{"compound": "Co(0001) on Sc2O3(110) (bixbyite structure)", "method": "r²SCAN+rVV10 with HSE06 band edges", "n-type barrier height [eV]": 2.32}
{"compound": "tetragonal TiSb2 (112)/tetragonal MgF2 (101) contact", "method": "r²SCAN+rVV10 with HSE06 band edges", "remark": "this method failed a lab check: a barrier's change between two metals on one substrate", "n-type barrier height [eV]": 2.87, "p-type barrier height [eV]": 6.76}
{"compound": "P42/mnm IrO2(101) on C2/m Al2O3(100)", "method": "r²SCAN+rVV10 with HSE06 band edges", "remark": "this method failed a lab check: a barrier's change between two metals on one substrate", "n-type barrier height [eV]": 3.46, "p-type barrier height [eV]": 3.18}
{"compound": "trigonal PtSe2 (0001)/orthorhombic La3TaO7 (110) contact", "method": "r²SCAN+rVV10 with HSE06 band edges", "remark": "this method failed a lab check: a barrier's change between two metals on one substrate", "n-type barrier height [eV]": 3.49, "p-type barrier height [eV]": 1.44}
{"compound": "cubic ScS (100)/monoclinic Sb2AsS2 (20-1) contact", "method": "r²SCAN+rVV10 with HSE06 band edges", "remark": "this method failed a lab check: a barrier's change between two metals on one substrate", "n-type barrier height [eV]": 0.0192, "p-type barrier height [eV]": 0.587}
{"compound": "rutile-type IrO2 (100)/orthorhombic InS (010) contact", "method": "r²SCAN+rVV10 with HSE06 band edges", "remark": "this method failed a lab check: a barrier's change between two metals on one substrate", "n-type barrier height [eV]": 1.41, "p-type barrier height [eV]": 0.478}
{"compound": "face-centered cubic Au (110)/rhombohedral B (11-20) contact, coincidence cell 3", "method": "r²SCAN+rVV10 with HSE06 band edges", "remark": "this method failed a lab check: a barrier's change between two metals on one substrate", "n-type barrier height [eV]": 2.08, "p-type barrier height [eV]": -0.0275}
{"compound": "monolayer HfS2/NiTe2 interface", "method": "r²SCAN+rVV10 with HSE06 band edges", "remark": "this method failed a lab check: a barrier's change between two contacts, against spectra", "n-type barrier height [eV]": 0.288, "p-type barrier height [eV]": 1.765}
{"compound": "fcc Ni (111)/orthorhombic InGaN2 (010) [wurtzite (10-10)] contact", "method": "r²SCAN+rVV10 with HSE06 band edges", "remark": "this method failed a lab check: a barrier's change between two metals on one substrate", "n-type barrier height [eV]": 0.12, "p-type barrier height [eV]": 1.48}
{"compound": "P4/mmm TiAlN2(001) [rock salt (100)] on R-3m NaHF2(11-20)", "method": "r²SCAN+rVV10 with HSE06 band edges", "remark": "this method failed a lab check: a barrier's change between two metals on one substrate", "n-type barrier height [eV]": 1.08, "p-type barrier height [eV]": 8.33}
{"compound": "hexagonal AuSn (10-10)/cubic KCl (100) contact, coincidence cell 2", "method": "r²SCAN+rVV10 with HSE06 band edges", "remark": "this method failed a lab check: a barrier's change between two metals on one substrate", "n-type barrier height [eV]": 2.86, "p-type barrier height [eV]": 3.74}
{"compound": "hexagonal Zr5Ge3 (10-10)/orthorhombic SrZrO3 (001) contact", "method": "r²SCAN+rVV10 with HSE06 band edges", "remark": "this method failed a lab check: a barrier's change between two metals on one substrate", "n-type barrier height [eV]": 0.564, "p-type barrier height [eV]": 4.74}
{"compound": "Ag3Sb on InGaP2(001)", "method": "r²SCAN with HSE06 band edges", "remark": "this method failed its lab check", "n-type barrier height [eV]": 1.00, "p-type barrier height [eV]": 0.73}
{"compound": "tetragonal Ta2B (101)/α-SrTa2O6 (100) contact", "method": "r²SCAN+rVV10 with HSE06 band edges", "remark": "this method failed a lab check: a barrier's change between two metals on one substrate", "n-type barrier height [eV]": 0.280, "p-type barrier height [eV]": 4.52}
{"compound": "amorphous Ba0.8Hf0.2O1.2 on 4H-SiC", "method": "r²SCAN with hybrid band edges", "remark": "a learned potential made the glass; this method failed a lab check: barrier for electrons", "conduction band discontinuity (Ba0.8Hf0.2O1.2 relative to 4H-SiC) [eV]": -0.156}
{"compound": "Im-3m Fe(110) on R-3c InBO3(10-11)", "method": "r²SCAN+rVV10 with HSE06 band edges", "remark": "this method failed a lab check: a barrier's change between two metals on one substrate", "n-type barrier height [eV]": 1.17, "p-type barrier height [eV]": 3.59}
{"compound": "Pnma Co2Si(100) on Fm-3m MgS(100), fit 2", "method": "r²SCAN+rVV10 with HSE06 band edges", "remark": "this method failed a lab check: a barrier's change between two metals on one substrate", "n-type barrier height [eV]": 1.26, "p-type barrier height [eV]": 2.57}
{"compound": "3C-Ag (110)/orthorhombic SiSe2 (010) contact, coincidence cell 4", "method": "r²SCAN+rVV10 with HSE06 band edges", "remark": "this method failed a lab check: a barrier's change between two metals on one substrate", "n-type barrier height [eV]": 0.315, "p-type barrier height [eV]": 2.34}
{"compound": "bcc Cs (110)/rhombohedral RbSmO2 (0001) contact", "method": "r²SCAN+rVV10 with HSE06 band edges", "remark": "this method failed a lab check: a barrier's change between two metals on one substrate; 4f levels left out", "n-type barrier height [eV]": 4.09, "p-type barrier height [eV]": 0.794}
{"compound": "tetragonal TaRu (101)/cubic InSb (100) contact", "method": "r²SCAN+rVV10 with HSE06 band edges", "remark": "this method failed a lab check: a barrier's change between two metals on one substrate", "n-type barrier height [eV]": 0.00888, "p-type barrier height [eV]": 0.0799}
{"compound": "film of Mo (110) on SiO2 (100) (rutile type)", "method": "r²SCAN+rVV10 with HSE06 band edges", "n-type barrier height [eV]": 3.28, "experiment": "Mo on SiO2 (amorphous): Schottky barrier for electrons 3.4 eV (film, 300 K, photoelectric threshold, metal into oxide, internal photoemission)"}
{"compound": "CsCl-type VTc (111)/rhombohedral Ca2PI (0001) contact", "method": "r²SCAN+rVV10 with HSE06 band edges", "remark": "this method failed a lab check: a barrier's change between two metals on one substrate", "n-type barrier height [eV]": 1.32, "p-type barrier height [eV]": 1.00}
{"compound": "film of Hf (0001) on fluorite-structured ThO2 (111)", "method": "r²SCAN+rVV10 with HSE06 band edges", "n-type barrier height [eV]": 1.36}
{"compound": "monolayer SnS2/Au (100) interface", "method": "r²SCAN+rVV10 with HSE06 band edges", "remark": "this method failed a lab check: a barrier's change between two contacts, against spectra", "n-type barrier height [eV]": 0.164, "p-type barrier height [eV]": 2.30}